{"compound": "Mg2ZnAs2", "space_group": "Ibam, orthorhombic", "method": "DFT (r2SCAN)", "Pugh's ductility index (B/G)": 1.98, "vl [km/s]": 4.93, "vt [km/s]": 2.71, "Debye-averaged speed of sound [km/s]": 3.02, "Debye temperature θD [K]": 333, "minimal lattice thermal conductivity (k_min) [W/m·K]": 0.79}